| crystal | space group | system | method | remark | result |
|---|---|---|---|---|---|
| BaMgRh<sub>2</sub>N<sub>2</sub> | No. 123 | on the lattice of CaMgRh2N2 | DFT-r2SCAN | - | D(E) averaged from about 0.2 eV below to about 0.2 eV above E<sub>F</sub> 0.624 states/eV per atom |
| Sr<sub>2</sub>MgAu | No. 38 | - | WC | - | D(E) averaged from about 0.2 eV below to about 0.2 eV above E<sub>F</sub> 0.623 states/eV per atom; avg. Fermi velocity v<sub>F</sub> 4.387 10⁵ m/s |
| MoOs<sub>3</sub> | No. 59 | +1.5% biaxial strain in the (100) plane, other dimensions held | r2SCAN+SOC | - | D(E) averaged from about 0.2 eV below to about 0.2 eV above E<sub>F</sub> 0.763 states/eV per atom; strain energy per atom 17.14 meV/atom; mean biaxial stress (tension positive) 12.16 GPa |
| SmIr<sub>3</sub>B | No. 221 | -0.75% biaxial strain in the (001) plane | DFT-r2SCAN | - | D(E) averaged from about 0.2 eV below to about 0.2 eV above E<sub>F</sub> 1.651 states/eV per atom; spin polarisation near the Fermi level 69.38 %; largest atomic spin magnetic moment 5.044 Bohr magnetons; strain energy per atom 2.474 meV/atom; mean biaxial stress (tension positive) -3.593 GPa |
| Mg<sub>3</sub>Ag<sub>2</sub>P<sub>2</sub>S | No. 123 | at 12 GPa | DFT-PBEsol | - | D(E) averaged from about 0.2 eV below to about 0.2 eV above E<sub>F</sub> 0.404 states/eV per atom |
| TiRu3Al2 | Cmmm | - | DFT-r2SCAN | - | D(E) averaged from about 0.2 eV below to about 0.2 eV above E<sub>F</sub> 0.693 states/eV per atom; Drude plasma energy ħω_p averaged over directions 5.314 eV; directionally averaged resistivity–mean free path product 9.331 10⁻¹⁶ Ω m² |
| CoMg | No. 221 | - | DFT-r2SCAN | - | D(E) averaged from about 0.2 eV below to about 0.2 eV above E<sub>F</sub> 1.872 states/eV per atom; avg. Fermi velocity v<sub>F</sub> 2.492 10⁵ m/s; spin polarisation near the Fermi level -78.87 %; largest atomic spin magnetic moment 1.424 Bohr magnetons |
| Hf<sub>2</sub>Ti<sub>2</sub>Al<sub>3</sub> | No. 191 | - | DFT-r2SCAN | - | D(E) averaged from about 0.2 eV below to about 0.2 eV above E<sub>F</sub> 0.475 states/eV per atom |
| Ag<sub>2</sub>Si | No. 166 | on the lattice of Li2Si | HISS | - | D(E) averaged from about 0.2 eV below to about 0.2 eV above E<sub>F</sub> 0.174 states/eV per atom |
| Nb3MoRu2 | Cmmm | -0.75% biaxial strain in the (001) plane | DFT-HSE06 | - | D(E) averaged from about 0.2 eV below to about 0.2 eV above E<sub>F</sub> 0.412 states/eV per atom; strain energy per atom 3.247 meV/atom; mean biaxial stress (tension positive) -4.149 GPa |
| UNi2Si2 | P4/nmm | - | DFT-PBEsol | not the ground state | D(E) averaged from about 0.2 eV below to about 0.2 eV above E<sub>F</sub> 1.781 states/eV per atom; spin polarisation near the Fermi level 72.26 %; largest atomic spin magnetic moment 1.397 Bohr magnetons |
| Ta<sub>2</sub>CrIr | No. 123 | -1.2% biaxial strain in the (001) plane | DFT (LDA) | - | D(E) averaged from about 0.2 eV below to about 0.2 eV above E<sub>F</sub> 0.624 states/eV per atom; avg. Fermi velocity v<sub>F</sub> 3.886 10⁵ m/s; strain energy per atom 2.746 meV/atom; mean biaxial stress (tension positive) -2.729 GPa |